At the DFT (r2SCAN) level, Al1 Fe2 (space group I4/mmm) shows a G of 71.6 GPa, a Young's modulus (Y) of 185 GPa, a Poisson's ratio of 0.29, a density ρ of 6.19 g/cc, an incompressibility K of 149 GPa and a universal anisotropy index A^U of 2.1. At the r²SCAN+rVV10 level, BaSiAs3 (space group P1) shows a single-crystal elastic constant C44 of 15.4 GPa, a single-crystal elastic constant C55 of 8.7 GPa, a single-crystal elastic constant C66 of 10.5 GPa, a single-crystal elastic constant C14 of 0.1 GPa, a single-crystal elastic constant C15 of 1.6 GPa and a single-crystal elastic constant C16 of -1.2 GPa. According to r²SCAN+rVV10 shifted to the HSE06 gap, Cs3 Tb1 Te6 Tm2 (space group C2/m) (remark: 4f levels left out) has a computed blueshift of the absorption onset from the bandgap of 0.96 eV, a photon energy at which the direct absorption coefficient reaches 10 μm⁻¹ of 2.94 eV, a direct-transition absorption coefficient α(589 nm) of 0.00 per μm and a theoretical maximum power conversion efficiency of a 0.5 μm thick solar cell from direct absorption of 4.1 %. According to r²SCAN with HSE06 band edges, Sr(Sc) in double perovskite Sr2ScSbO6 (space group P2_1/c) (in the growth environment that most promotes this defect) (remark: further charges may be stable) has a formation energy E_f of the defect with charge +1 for a Fermi level at the top of the valence band of 2.67 eV, a formation energy E_f of the defect with charge 0 for a Fermi level at the top of the valence band of 2.29 eV and a formation energy E_f of the defect with charge -1 for a Fermi level at the top of the valence band of 3.52 eV. According to r²SCAN with HSE06 band edges, Ni(Sn) in N4 Si1 Sn1 Zn2 (space group Pmn2_1) (remark: further charges may be stable) has a luminescence band width at 300 K for capture of an electron by the defect with charge 0 of 0.34 eV. According to rVV10, Au1 Bi1 Sn1 (space group F-43m) has a frequency of the lowest Γ-point optical mode (negative values denote imaginary frequencies) of 74.77 cm^-1. According to HSE06+D3, Br1 F1 I1 Sc1 (space group R3m) has a frequency of the lowest Γ-point optical mode (negative values denote imaginary frequencies) of 78.32 cm^-1. At the r²SCAN+rVV10 level, As2 Cs5 Pd1 (space group P6_3/mmc) shows an unscreened plasma frequency of 0.79 eV, an rms electron group velocity at EF of 1.25 ×10⁵ m/s, an electrical resistivity times electron MFP of 111 ×10⁻¹⁶ Ω m², a smallest principal plasma frequency of 0.59 eV, a maximum plasma frequency of 1.09 eV and a ρλ product along the best axis of 64.1 ×10⁻¹⁶ Ω m².